We ran r2SCAN meta-GGA on Y2GeAs [Cmcm] and found that its cell volume V (16 atoms) is 382.2 Å³.